r²SCAN and r²SCAN+rVV10 run on ZrSe2 (space group P63mc) (remark: signs depend on the cell's orientation) finished: ions' part of the Pockels coefficient (r33) = 0.17 pm/V, ions' part of the Pockels coefficient (r51) = -1.64 pm/V, ions' part of the Pockels coefficient (r13) = 0.06 pm/V